Computed values

Crystal; Space group; Theory; Result
WCo6Al5; Cmmm; DFT (r2SCAN); magnetic moment 0.00 μB/atom
BaGa2As; Cm; r²SCAN+rVV10; "average atomic basin volume of barium from Bader analysis 26.9 Å3; average atomic basin volume of gallium from Bader analysis 21.2 Å3; average atomic basin volume of arsenic from Bader analysis 31.2 Å3"
CaLaIrGa; Amm2; DFT (r2SCAN); "mean Bader effective charge Q_B of Ca 1.33 e; mean Bader effective charge Q_B of La 1.31 e; mean Bader effective charge Q_B of Ir -1.87 e; mean Bader effective charge Q_B of Ga -0.77 e"
SrV3O7; Pmmn; r²SCAN+U; "m*_DOS (electrons) 7.4 mₑ; electron effective density of states (Nc) at room temperature 5.1e+20 cm⁻³; energy distance to the next-lowest conduction band with the same spin orientation 0.01 eV; hole effective mass m_h* 9.7 mₑ; valence band DOS mass 9.7 mₑ; N_V (300 K) 7.6e+20 cm⁻³"